DFT results

Formula & Space group & Theory & Result \\
\hline
tetragonal In2Pt2Ba & No. 139 & HSE12 & calculated band gap 0.00 eV \\
tetragonal Ag8Cu & No. 139 & r2SCAN & unscreened plasma frequency 8.72 eV; square root of the mean-square Fermi velocity 13.6 ×10⁵ m/s; ρλ 9.02 ×10⁻¹⁶ Ω m²; minimum plasma frequency 8.65 eV; Drude plasma energy (maximum over directions) 8.75 eV; resistivity × MFP along the best axis 8.79 ×10⁻¹⁶ Ω m² \\
monoclinic RuPuCa2O6 & No. 14 & r²SCAN+U & magnetic moment on the plutonium atom 3.49 Bohr magnetons; magnetic moment on the ruthenium atom -1.13 Bohr magnetons \\
hexagonal CdSrOTe & No. 186 & r²SCAN+D3(BJ)-ATM & enthalpy of formation -1.71 eV per atom \\